| compound | space group | functional | remark | result |
|---|---|---|---|---|
| CaIrPb | Pnma | r²SCAN | - | volume of the conventional unit cell (Z = 4) 274.2 Å³; volume per atom 22.85 Å³ |
| ordered In0.5Al0.5P | I-42d | r²SCANh | - | volume of the conventional unit cell 364.8 Å³; number of atoms in the cell 16; volume per atom 22.80 Å³ |
| CsAsF4 | C2 | r²SCAN | - | volume of the unit cell 252.5 Å³; number of atoms in the cell 12; volume per atom 21.05 Å³ |
| Hf3MnRh2 | P4/mmm | r²SCAN | - | volume of the unit cell 99.84 Å³; number of formula units Z 1 |
| BaMgN4 | C2 | r²SCAN | - | unit cell volume (12 atoms) 184.5 Å³ |
| Ti3Ni2 | P4/mmm | PET-OMat-S (machine-learned potential) | - | unit cell volume (10 atoms) 142.6 Å³ |
| Zn6Se5O | Pm | AM05 | - | volume of the unit cell (12 atoms) 244.7 Å³ |
| Sb2O3F3 | R32 | r²SCAN+rVV10 | - | volume of the unit cell (hexagonal axes) 335.3 Å³; number of atoms in the cell 24 |
| Rb | Im-3m | r²SCAN | - | volume of the conventional unit cell (2 atoms) 187.6 Å³ |
| Li2Tl2STe2Se | C2 | r²SCAN | - | unit cell volume 473.4 Å³; number of formula units Z 2 |
| LuGaO3 | P63/mmc | r²SCAN | - | volume of the conventional unit cell 119.1 Å³; number of formula units Z 2; volume per atom 11.91 Å³ |
| HeSiO2 | Ima2 | PBE0 | - | unit cell volume 201.3 Å³; number of formula units Z 4 |
| Ag2CuAl | P2/m | GGA-PBEsol | - | conventional cell volume 119.1 Å³; number of formula units Z 2 |
| Pb2ZrTiO6 | I4mm | GGA-PBE | - | volume of the unit cell (20 atoms) 283.3 Å³ |
| LuScSi2O7 | C2/c | r²SCAN | - | cell volume V 532.6 Å³; number of formula units Z 4 |
| Sn5S2Se2Te | R3m | MACE-MPA-0 (machine-learned potential) | - | unit cell volume (hexagonal axes) 827.1 Å³; number of formula units Z 3 |
| Zr3Ni4 | I4/mmm | r²SCAN+rVV10 | - | cell volume 214.6 Å³; number of formula units Z 2 |
| Al2Cu | P-3m1 | EAM (force field) | doubtful: it relaxed to a cell whose proportions differ from the given one's by over 8% | unit-cell volume (3 atoms) 45.46 Å³; volume per atom 15.15 Å³ |
| YNiZn4 | R3m | SevenNet-l3i5 (machine-learned potential) | - | unit-cell volume (hexagonal axes, Z = 3) 292.6 Å³ |
| CuAuSn | I4/mmm | LDA | - | volume of the unit cell (12 atoms) 207.6 Å³ |
| ZnAlSbTe | Pmm2 | r²SCAN | - | volume of the conventional unit cell 116.3 Å³; number of formula units Z 1 |
| ludwigite-type Ni2CrO2(BO3) | - | r²SCAN+U | - | unit-cell volume (36 atoms) 334.1 Å³ |
| NaLiO | F-43m | PET-OMAD-S (machine-learned potential) | - | unit cell volume 137.6 Å³; number of atoms in the cell 12; volume per atom 11.46 Å³ |
| CaCdZnTe2Se | C2 | LDA | - | unit-cell volume 753.8 Å³; number of formula units Z 4 |
| griceite (LiF) | - | GGA-PBE | - | conventional cell volume (8 atoms) 66.79 Å³; volume per atom 8.348 Å³ |
| La2Zr3Si4 | P21/c | r²SCAN | - | conventional cell volume 391.7 Å³; number of formula units Z 2 |
| BiAl3O6 | R3 | BLYP | - | unit cell volume (hexagonal axes, Z = 3) 323.0 Å³ |
| SnGe2C | P-6m2 | AM05 | - | volume of the conventional unit cell (Z = 2) 154.4 Å³; volume per atom 19.30 Å³ |
| graţianite (Bi2MnS4) | - | r²SCAN+rVV10 | - | cell volume V 653.2 Å³; number of formula units Z 4 |
| TiNb3Co7Al | R3m | GGA-PBEsol | - | unit cell volume (hexagonal axes, Z = 3) 447.2 Å³; volume per atom 12.42 Å³ |
| Y4SiSe3 | R-3m | GGA-PBEsol | - | volume of the conventional unit cell (hexagonal axes) 563.0 Å³; number of atoms in the cell 24 |
| RbMg4Bi3 | P4/mmm | PET-OMat-S (machine-learned potential) | - | cell volume (Z = 1) 270.3 Å³ |